| formula | space group | functional | Co 3d partial density of states at the Fermi level per eV per Co atom | Ir 5d partial density of states at the Fermi level per eV per Ir atom |
|---|---|---|---|---|
| Co3Ir | I4/mmm | r²SCAN | 0.69 | 0.53 |